- orthorhombic IrSbSe (Pmn21): r2SCAN with spin-orbit coupling spin splitting at the bottom of the conduction band with the r2SCAN meta-GGA 120 meV, r²SCAN spin-splitting energy ΔE at the VBM 10 meV
- monoclinic AuSnAs (gold tin arsenide) (Cc): r2SCAN with spin-orbit coupling spin splitting at the bottom of the conduction band with the r2SCAN meta-GGA 76 meV, uniaxial share of the spin texture around the valence band maximum, calculated with r2SCAN 72 %, r²SCAN spin-splitting energy ΔE at the VBM 141 meV, valence-band-edge Rashba constant calculated with r²SCAN 1.79 eV Å, ΔE_valley (VBM, r2SCAN) 0.000 meV
- Li2AgSb (F-43m): r2SCAN with spin-orbit coupling spin splitting at the bottom of the conduction band with the r2SCAN meta-GGA 0.000 meV, r²SCAN spin-splitting energy ΔE at the VBM 1 meV, Δ_SO (r2SCAN+SOC) 0.520 eV, r²SCAN linear spin-splitting constant α_CBM 0.00 eV Å, ΔE_valley (VBM, r2SCAN) 0.000 meV
- tetragonal Cs2HgNiCl6 (cesium mercury nickel chloride) (I4/mmm): r2SCAN with spin-orbit coupling spin splitting at the bottom of the conduction band with the r2SCAN meta-GGA 0.000 meV, r²SCAN spin-splitting energy ΔE at the VBM 0.000 meV, r²SCAN linear spin-splitting constant α_CBM 0.00 eV Å, linear spin-splitting coefficient at the valence band maximum (r2SCAN) 0.00 eV Å, ΔE_valley (VBM, r2SCAN) 0.000 meV
- K2AgBi (Cmcm): r2SCAN with spin-orbit coupling spin splitting at the bottom of the conduction band with the r2SCAN meta-GGA 0.000 meV, r²SCAN spin-splitting energy ΔE at the VBM 0.000 meV, r²SCAN linear spin-splitting constant α_CBM 0.00 eV Å, linear spin-splitting coefficient at the valence band maximum (r2SCAN) 0.00 eV Å, ΔE_valley (VBM, r2SCAN) 0.000 meV
- tetragonal NaMgSb (sodium magnesium antimonide) (P4/nmm): r2SCAN with spin-orbit coupling spin splitting at the bottom of the conduction band with the r2SCAN meta-GGA 0.000 meV, r²SCAN spin-splitting energy ΔE at the VBM 0.000 meV, r²SCAN linear spin-splitting constant α_CBM 0.00 eV Å, linear spin-splitting coefficient at the valence band maximum (r2SCAN) 0.00 eV Å, ΔE_valley (VBM, r2SCAN) 0.000 meV
- rhombohedral Na4HgP2 (sodium mercury phosphide) (R-3m): r2SCAN with spin-orbit coupling spin splitting at the bottom of the conduction band with the r2SCAN meta-GGA 0.000 meV, r²SCAN spin-splitting energy ΔE at the VBM 0.000 meV, r²SCAN linear spin-splitting constant α_CBM 0.00 eV Å, linear spin-splitting coefficient at the valence band maximum (r2SCAN) 0.00 eV Å, ΔE_valley (VBM, r2SCAN) 0.000 meV